Computed values

compound; symmetry; method; result
LuCo2SiC; Cmcm; r2SCAN+rVV10; "unit-cell volume (Z = 4) 245.4 Å³; volume per atom 12.27 Å³"
NbSeI; F-43m; optB86b-vdW; "unit cell volume 1259 Å³; number of atoms in the cell 48; volume per atom 26.22 Å³"
Cd3Pd3Zn2; Immm; HISS; unit cell volume (16 atoms) 263.1 Å³
Zn4Sn3GeN8; P1; PET-OMat-S+D3(BJ) (machine-learned potential); "unit cell volume 208.8 Å³; number of formula units Z 1"
MgCoP; P4/nmm; r²SCAN; unit-cell volume (Z = 2) 82.74 Å³
FeNi2HgN; P4/mmm; r²SCAN; cell volume (5 atoms) 58.37 Å³
NiZrSe5; Pmn2_1; HSE06+D3; conventional cell volume (14 atoms) 292.5 Å³
rutile-type OsO2; -; PET-MAD-S 1.6 (machine-learned potential); "volume of the conventional unit cell (6 atoms) 63.78 Å³; volume per atom 10.63 Å³"
Cu3Au3Sn2; R-3m; PBE; "unit-cell volume (hexagonal axes) 419.8 Å³; number of atoms in the cell 24"
BaAs3; C2/m; PBEsol; "unit-cell volume 425.2 Å³; number of atoms in the cell 16"
TaFe6Cd; P4/mmm; PET-OMat-S (machine-learned potential); cell volume V (8 atoms) 106.7 Å³
K3Sr16Sm5As2S22; C2/m; r2SCAN+rVV10; "volume of the conventional unit cell 2585 Å³; number of formula units Z 2; volume per atom 26.93 Å³"